LaIrCuSi2 (I-4m2, tetragonal) / r²SCAN / unit cell volume (Z = 2) 174.2 Å³
HgZnTe2 (P3m1, trigonal) / r2SCAN+D3(BJ) / unit cell volume 124.9 Å³ / number of atoms in the cell 4
anti-Ruddlesden–Popper Ca4As2O / GGA-PBE / conventional cell volume 323.1 Å³ / number of atoms in the cell 14
InPS3 (C2/m) / HSE06+D3(BJ) / volume of the conventional unit cell (20 atoms) 408.2 Å³
Be2SbI (I-42d, tetragonal) / r²SCAN / unit-cell volume (16 atoms) 386.6 Å³ / volume per atom 24.16 Å³
Cu12AlZnBi2 (P-6m2, hexagonal) / GGA-PBEsol / volume of the conventional unit cell 219.0 Å³ / number of formula units Z 1
AgAu (I41/amd) / r²SCAN / unit-cell volume 139.2 Å³ / number of atoms in the cell 8
Cd6Te5Se (P31m, trigonal) / r²SCAN / cell volume V 409.6 Å³ / number of atoms in the cell 12 / volume per atom 34.13 Å³
CsAlS2 (Fd-3m, cubic) / WC / conventional cell volume 1040 Å³ / number of formula units Z 8 / volume per atom 32.50 Å³
Hf2As (P-62m, hexagonal) / PET-OMAD-S (machine-learned potential) / unit cell volume (9 atoms) 168.7 Å³
Ca3Mg3Ge2O2 (Fmm2, orthorhombic) / SG4 / volume of the unit cell (Z = 4) 711.7 Å³
HfMo7N12 (Cm) / r²SCAN / conventional cell volume 451.2 Å³ / number of atoms in the cell 40 / volume per atom 11.28 Å³
Si3C2Ge (Pm, monoclinic) / GGA-PBE / conventional cell volume 162.1 Å³ / number of formula units Z 2
UHf2N2 (R-3m) / r²SCAN / cell volume (hexagonal axes, Z = 3) 227.8 Å³
Si3SnO6 (R-3m, rhombohedral) / r²SCAN / volume of the conventional unit cell (hexagonal axes, 30 atoms) 343.8 Å³
AlInGa2O6 (P-3m1, trigonal) / GGA-PBE / unit cell volume (10 atoms) 111.6 Å³ / volume per atom 11.16 Å³